First-principles data

| Formula | Space group | Method | Result |
|---|---|---|---|
| FeAuBr5 (iron gold bromide) | C2/c, no. 15 | r2SCAN+U+rVV10 | density of states at the Fermi level with spin-orbit coupling 0.08 per eV per atom |
| intermetallic BaAu6Zn | R-3m, no. 166 | r²SCAN | density of states at the Fermi level with spin-orbit coupling 0.28 per eV per atom |
| TiAu2Zn2 | Cmcm | r²SCAN | density of states at the Fermi level with spin-orbit coupling 0.44 per eV per atom |
| Hf2NbGe2 (hafnium niobium germanide) | P4/mbm, no. 127 | r²SCAN | density of states at the Fermi level with spin-orbit coupling 0.37 per eV per atom |
| NaSrAg2Te4 | I4mm | r2SCAN+rVV10 | density of states at the Fermi level with spin-orbit coupling 0.16 per eV per atom |
| intermetallic Ni2CuSn | Fm-3m, no. 225 | r²SCAN | density of states at the Fermi level with spin-orbit coupling 0.51 per eV per atom |
| Sc2HfCu4Si4 (scandium hafnium copper silicide) | Immm, no. 71 | r²SCAN | density of states at the Fermi level with spin-orbit coupling 0.26 per eV per atom; spin-orbit-corrected cohesive energy E_coh 5.00 eV atom⁻¹ |
| intermetallic Ba3Pt2In9 | Immm, no. 71 | r²SCAN | density of states at the Fermi level with spin-orbit coupling 0.48 per eV per atom |
| Y3RhPt2In2Ge | Amm2, no. 38 | r²SCAN | density of states at the Fermi level with spin-orbit coupling 0.54 per eV per atom |
| intermetallic CoIr4 | R-3m, no. 166 | r²SCAN | density of states at the Fermi level with spin-orbit coupling 0.89 per eV per atom; spin-orbit-corrected cohesive energy E_coh 6.02 eV atom⁻¹ |
| intermetallic RhPt6Cu2 | P42/mnm, no. 136 | r²SCAN | density of states at the Fermi level with spin-orbit coupling 1.06 per eV per atom; spin-orbit-corrected cohesive energy E_coh 4.96 eV atom⁻¹ |
| intermetallic TiV4W2 | P1, no. 1 | r²SCAN | density of states at the Fermi level with spin-orbit coupling 1.05 per eV per atom; spin-orbit-corrected cohesive energy E_coh 5.50 eV atom⁻¹ |
| intermetallic Pt2AgZn3 | P4/mmm, no. 123 | r²SCAN | density of states at the Fermi level with spin-orbit coupling 0.23 per eV per atom |
| intermetallic ScTaFe4 | F-43m, no. 216 | r²SCAN | density of states at the Fermi level with spin-orbit coupling 0.60 per eV per atom; spin-orbit-corrected cohesive energy E_coh 5.12 eV atom⁻¹ |
| ordered CaPtIn0.5Ga1.5 | Cm, no. 8 | r²SCAN | density of states at the Fermi level with spin-orbit coupling 0.39 per eV per atom |
| LaPd4Au | Cmmm | r²SCAN | density of states at the Fermi level with spin-orbit coupling 0.48 per eV per atom |